compound	symmetry	functional	remark	result
Mg2GeZnO4	P4/mmm	MACE-MPA-0 (machine-learned potential)	-	volume of the unit cell 87.64 Å³; number of formula units Z 1; volume per atom 10.96 Å³
NaCO3	R-3c	DFT-r2SCAN	-	volume of the unit cell (hexagonal axes, 30 atoms) 374.7 Å³
SrLi2Se2	#15	DFT-PBEsol	-	volume of the unit cell 480.1 Å³; number of formula units Z 4
SnGeSeTe	#99	DFT-HSE06	doubtful: the cell's symmetry or starting geometry may have kept it from a lower structure	volume of the unit cell 112.4 Å³; number of formula units Z 1
LaSn3S6	#11	r2SCAN+rVV10	-	volume of the unit cell (Z = 2) 477.8 Å³
NbTaTi2O8	C222	DFT-PBEsol	-	volume of the unit cell 291.6 Å³; number of formula units Z 2; volume per atom 12.15 Å³
ZrAl3-type Pd3Mg	-	PET-OMat-S (machine-learned potential)	-	volume of the unit cell 250.2 Å³; number of formula units Z 4
half-Heusler NbCoSb	#216	DFT-r2SCAN	-	volume of the unit cell (Z = 4) 210.4 Å³
BaTiOF4	#5	DFT-r2SCAN	-	volume of the unit cell 198.9 Å³; number of atoms in the cell 14
Na2ThPbSeS3	#6	r2SCANh+SOC	-	volume of the unit cell (Z = 1) 206.1 Å³; volume per atom 25.76 Å³
VAu4	#87	DFT-r2SCAN	-	volume of the unit cell 170.4 Å³; number of atoms in the cell 10
Ba2CrTaSO5	I4mm	DFT-r2SCAN	not the ground state	volume of the unit cell (20 atoms) 295.2 Å³
U3CrSb5	#193	DFT-r2SCAN	-	volume of the unit cell (18 atoms) 460.1 Å³; volume per atom 25.56 Å³
LaCu2Ge2	#139	DFT (LDA)	-	volume of the unit cell (10 atoms) 171.5 Å³; volume per atom 17.15 Å³
CsRbPt	#62	DFT-r2SCAN	-	volume of the unit cell (12 atoms) 455.2 Å³; volume per atom 37.93 Å³
LaTaO4	#61	MACE-MPA-0 (machine-learned potential)	-	volume of the unit cell 682.9 Å³; number of atoms in the cell 48
Sc4InN5	C2/m	PET-OMat-S (machine-learned potential)	-	volume of the unit cell (20 atoms) 236.4 Å³; volume per atom 11.82 Å³
MgBe2F6	#1	DFT-r2SCAN	-	volume of the unit cell 109.6 Å³; number of atoms in the cell 9
Rb2AgVSe4	#70	r2SCAN+rVV10	-	volume of the unit cell (64 atoms) 1937 Å³; volume per atom 30.27 Å³
HgS	#221	mBEEF	-	volume of the unit cell (2 atoms) 41.23 Å³
alpha-Fe2O3	#167	revTPSS	-	volume of the unit cell (hexagonal axes, Z = 6) 298.5 Å³
wolframite-type MgMoO4	#13	DFT-HSE06	-	volume of the unit cell (12 atoms) 130.2 Å³
WO2	#225	DFT-r2SCAN	-	volume of the unit cell 117.9 Å³; number of formula units Z 4
WMoO4	P-1	DFT-r2SCAN	-	volume of the unit cell 133.0 Å³; number of atoms in the cell 12
InAlN2	R3m	DFT-r2SCAN	-	volume of the unit cell (hexagonal axes, 12 atoms) 155.1 Å³
SrAl2Si2	#164	MACE-MPA-0 (machine-learned potential)	-	volume of the unit cell 112.8 Å³; number of formula units Z 1
LaZrNO2	I212121	rev-vdW-DF2	-	volume of the unit cell (20 atoms) 284.8 Å³; volume per atom 14.24 Å³
FeSiP6	#12	DFT-r2SCAN	-	volume of the unit cell 491.2 Å³; number of atoms in the cell 32
KLa4Se5	C2/m	DFT-r2SCAN	-	volume of the unit cell 588.2 Å³; number of formula units Z 2
Pd12Au6Sn	#148	DFT-r2SCAN	-	volume of the unit cell (hexagonal axes, 57 atoms) 907.4 Å³
SrAg2Se2	I4/mmm	HSEsol	-	volume of the unit cell 227.7 Å³; number of formula units Z 2; volume per atom 22.77 Å³
Pb2Sn4S3Se3	#6	DFT (LDA)	-	volume of the unit cell 298.1 Å³; number of atoms in the cell 12; volume per atom 24.84 Å³